{"compound": "Sn6S5Se", "space_group": "C2/m", "method": "GGA-PBE", "volume of the conventional unit cell [Å³]": 608.3, "number of atoms in the cell": 24}
{"compound": "Ni4GeSi3", "space_group": "Pm", "method": "SevenNet-0 (machine-learned potential)", "conventional cell volume [Å³]": 100.5, "number of formula units Z": 1, "volume per atom [Å³]": 12.56}
{"compound": "TiPt3Al8", "space_group": "C222", "method": "GGA-PBE", "unit cell volume (Z = 2) [Å³]": 408.7}
{"compound": "Ir3Zn", "space_group": "Imm2", "method": "GGA-PBEsol", "volume of the unit cell (8 atoms) [Å³]": 110.9}